L12 Fe3Ni
functional: SevenNet-0 (machine-learned potential)
volume of the conventional unit cell (Z = 1): 46.37 Å³